| compound | space group | system | method | surface electron affinity χ [eV] |
|---|---|---|---|---|
| ZrS2 | R-3m | (0001) surface, ending in S over Zr, S and S, from the bulk band edges | r2SCAN+rVV10 | 5.5 |
| Cd2HgSe2Te | P3m1 | (11-20) surface, 8.8 Å film | DFT-HSE06 | 4.0 |
| YBi(AsO4)2 | I-4m2 | (110) surface, ending in 2 O over YAs, from the bulk band edges | DFT-r2SCAN | 3.5 |
| ScAgBaTe3 | #11 | (10-1) slab, terminated by Ba over Te, from the bulk band edges | DFT-HSE06 | 2.0 |